TiRh (Cmmm) was studied in r²SCAN, where its electric field gradient Vzz at Ti equals -0.97 ×10²¹ V/m², its quadrupole asymmetry parameter for titanium equals 0.22, its absolute value of eQV_zz/h at the titanium nucleus equals 5.77 MHz, its highest nuclear quadrupole resonance frequency of titanium equals 1.23 MHz, its electric field gradient Vzz at Rh equals 2.09 ×10²¹ V/m² and its quadrupole asymmetry parameter for rhodium equals 0.96.

AtBr5Ce2 (#6) was studied in r2SCAN+U, where its electric field gradient Vzz at At equals -37.8 ×10²¹ V/m² and its quadrupole asymmetry parameter for astatine equals 0.55.

Ir2PdV (#40) was studied in r²SCAN, where its electric field gradient Vzz at V equals 2.72 ×10²¹ V/m², its quadrupole asymmetry parameter for vanadium equals 0.57, its absolute value of eQV_zz/h at the vanadium nucleus equals 3.42 MHz, its highest nuclear quadrupole resonance frequency of vanadium equals 0.708 MHz and its electric field gradient Vzz at Pd equals 2.26 ×10²¹ V/m².

Within r²SCAN, CuGa5Ti4 (#83) is found to have an electric field gradient Vzz at Ti of 3.16 ×10²¹ V/m², a quadrupole asymmetry parameter for titanium of 0.97, an absolute value of eQV_zz/h at the titanium nucleus of 18.9 MHz, a highest nuclear quadrupole resonance frequency of titanium of 3.64 MHz, an electric field gradient Vzz at Cu of 1.89 ×10²¹ V/m² and a quadrupole asymmetry parameter for copper of 0.00.